DFT results

At the r²SCAN+rVV10 level, a-Hf<sub>0.78</sub>La<sub>0.14</sub>Si<sub>0.08</sub>O<sub>1.93</sub> (remark: a learned potential made the glass) shows a density of 8.35 g/cm³.

At the PET-OMat-S (machine-learned potential) level, PdPt<sub>2</sub>Sb<sub>2</sub> in R-3m, #166 shows a bulk modulus of 115 GPa.

According to DFT-PBEsol, MnIr<sub>2</sub>Ga<sub>4</sub> in R-3m, #166 has a density of 11.47 g/cm³, a mean distance to the nearest neighbour of 2.522 Å, a lattice constant a of 4.221 Å, a lattice constant c of 20.21 Å and a mean distance from the Ga site to its first shell of neighbours of 2.723 Å.

According to HSE06 + SOC, electrons in BaAu2SiS4 in I222 has a Seebeck coefficient at 900 K (doping 1e+18 per cm³) of -505 μV/K, a Seebeck coefficient at 900 K (doping 1e+19 per cm³) of -310 μV/K and a Seebeck coefficient at 900 K (doping 1e+20 per cm³) of -141 μV/K.

According to DFT-r2SCAN, the (101) surface of VMoO5 in P4/n (remark: perhaps lowered by a distortion) has a surface energy of 0.3 J/m2.

At the r²SCAN+rVV10 level, BaSnS<sub>2</sub> in Pm, #6 shows an energy of formation of -1.5 eV/atom.

At the DFT-r2SCAN level, Y<sub>3</sub>Cu<sub>4</sub>Au<sub>2</sub> in C2/m, #12 shows a nearest neighbours (Cu–Cu) of 2.39 Å, a nearest neighbours (Cu–Au) of 2.56 Å and a nearest neighbours (Y–Cu) of 2.97 Å.

At the r²SCAN with HSE06 band edges level, O on F's site in Ag2Zn3F8 in C2/m (site 4i at 0.1 0 0.67) (remark: further charges may be stable) shows an emission width at 300 K (electron capture at charge 0) of 0.58 eV.

At the DFT-HSE06 level, LaW2SiGeC in P4mm shows a lowest optical phonon at the zone centre (negative if imaginary) of 116.1 cm⁻¹.

At the the study of doping limits (r²SCAN, against HSE06's band edges) level, pyrochlore Ce<sub>2</sub>Nd<sub>2</sub>O<sub>7</sub> shows a n-type doping limit below the conduction-band bottom of 1.43 eV and a p-type doping limit above the valence-band top of 1.40 eV.

According to r²SCAN and r²SCAN+rVV10, W3MoTe2Se6 in P-6m2 (remark: signs depend on the cell's orientation) has an ions' part of the Pockels coefficient (r22) of -0.01 pm/V.

According to r²SCAN+rVV10, Na<sub>3</sub>N in Pm-3m, #221 has a mean Bader basin volume (Na) of 16.3 Å³ and a mean Bader basin volume (N) of 54.6 Å³.

According to HSE06 + SOC, electrons in AgBiZrS4 in Imma has a highest power factor over relaxation time (300 K) of 6.4 ×10¹⁰ W/(m K² s), a highest power factor over relaxation time (600 K) of 16 ×10¹⁰ W/(m K² s) and a highest power factor over relaxation time (900 K) of 24 ×10¹⁰ W/(m K² s).

According to DFT-r2SCAN, KPO<sub>3</sub> in P2<sub>1</sub>3, #198 has a shear modulus of 11 GPa and a Young's modulus of 29 GPa.

At the r²SCAN+rVV10 level, BiTeSe in C2/m, #12 shows an energy above hull of 52 meV/atom, a cohesive energy of 2.86 eV/atom, a density of 7.00 g/cm³ and a formation energy with spin-orbit coupling of -0.195 eV/atom.

According to HSE06+D3(BJ), VSnS<sub>2</sub>Se<sub>2</sub> in P-3m1, #164 (remark: without LO-TO splitting) has a top optical phonon of 386 cm-1.